DFT results

* β-HgS (F-43m): GGA-PBEsol cell volume 203.7 Å³, number of atoms in the cell 8, volume per atom 25.46 Å³
* SnZrBa₂O₆ (P4/mmm): GGA-PBEsol cell volume (Z = 1) 143.3 Å³
* CaZnCdTeO6 (R3): HSE cell volume (hexagonal axes, 30 atoms) 375.0 Å³, volume per atom 12.50 Å³
* MoReS4 (P-6m2): LDA cell volume (Z = 1) 99.67 Å³, volume per atom 16.61 Å³
* Ba2Sn3O8 (C2/m): rigid-ion Morse (force field) cell volume (26 atoms) 425.1 Å³
* Sn₄Se₃S₅ (R3m): r²SCAN cell volume (hexagonal axes) 901.4 Å³, number of formula units Z 3, volume per atom 25.04 Å³
* InCuPd (P3m1): RPBE cell volume 51.11 Å³, number of formula units Z 1
* CuK₂P (Cmcm): GGA-PBE cell volume (Z = 4) 430.1 Å³
* CuLiO₂ (C2/m): r2SCAN+U+rVV10 cell volume (Z = 2) 72.72 Å³
* SnSc₂MgO₆ (R3): r²SCAN cell volume (hexagonal axes) 344.7 Å³, number of formula units Z 3
* ordered ZrTe₀.₅Se₀.₅ (Pmc2₁): HSE cell volume 179.5 Å³, number of atoms in the cell 8
* rock-salt ZrN (Fm3̄m): r2SCAN+rVV10 cell volume (8 atoms) 95.89 Å³
* Y3ZnN (P4/mmm): SevenNet-0 (machine-learned potential) cell volume 107.6 Å³, number of atoms in the cell 5
* YZrPt (Pnma): r²SCAN cell volume 274.7 Å³, number of formula units Z 4
* CdFeCs₂Ge₆N₆ (Fm3̄m): LDA cell volume (64 atoms) 1809 Å³
* La2InFeO6 (R-3): r²SCAN (remark: not the ground state) cell volume (hexagonal axes) 393.6 Å³, number of atoms in the cell 30